## Ir2B3 (P6_3/mmc)
PET-OMat-S (machine-learned potential) results
elastic stiffness coefficient c44: 110.0 GPa
Hill-averaged Poisson ratio: 0.376
isotropic aggregate V_P: 5.230 km s⁻¹
transverse elastic wave velocity in the polycrystal: 2.334 km s⁻¹
θ_D from elastic constants: 362.4 K

## In5P2AsSb2 (I-4m2)
PET-MAD-S 1.6 (machine-learned potential) results
elastic stiffness coefficient c44: 32.65 GPa
Hill-averaged Poisson ratio: 0.301
empirical Vickers hardness estimate: 3.719 GPa
isotropic aggregate V_P: 4.027 km s⁻¹
transverse elastic wave velocity in the polycrystal: 2.149 km s⁻¹
θ_D from elastic constants: 230.7 K

## Mg3Y2Mn (P4/mmm)
MACE-MPA-0 (machine-learned potential) results
elastic stiffness coefficient c44: 37.68 GPa
Hill-averaged Poisson ratio: 0.276
isotropic aggregate V_P: 4.357 km s⁻¹
transverse elastic wave velocity in the polycrystal: 2.424 km s⁻¹
θ_D from elastic constants: 278.9 K

## GeSeS (P4/mbm)
SevenNet-l3i5 (machine-learned potential) results
elastic stiffness coefficient c44: 16.41 GPa
Hill-averaged Poisson ratio: 0.362
isotropic aggregate V_P: 4.420 km s⁻¹
transverse elastic wave velocity in the polycrystal: 2.054 km s⁻¹
θ_D from elastic constants: 246.0 K

## Cd5HgZn2Te8 (P3m1)
PET-OMAD-S (machine-learned potential) results
elastic stiffness coefficient c44: 12.70 GPa
Hill-averaged Poisson ratio: 0.340
isotropic aggregate V_P: 3.184 km s⁻¹
transverse elastic wave velocity in the polycrystal: 1.567 km s⁻¹
θ_D from elastic constants: 163.8 K

## SrCaAuP (F-43m)
DFT-r2SCAN results
elastic stiffness coefficient c44: 17.09 GPa
Hill-averaged Poisson ratio: 0.284
isotropic aggregate V_P: 3.872 km s⁻¹
transverse elastic wave velocity in the polycrystal: 2.125 km s⁻¹
θ_D from elastic constants: 242.3 K

## SbInSe2 (R-3m)
PET-OMAD-S (machine-learned potential) results
elastic stiffness coefficient c44: 33.48 GPa
Hill-averaged Poisson ratio: 0.333
isotropic aggregate V_P: 3.409 km s⁻¹
transverse elastic wave velocity in the polycrystal: 1.707 km s⁻¹
θ_D from elastic constants: 191.9 K

## MgV3N (Pm-3m)
DFT-PBEsol results
elastic stiffness coefficient c44: 51.36 GPa
maximum site-projected spin moment: 0.078 μB
Hill-averaged Poisson ratio: 0.383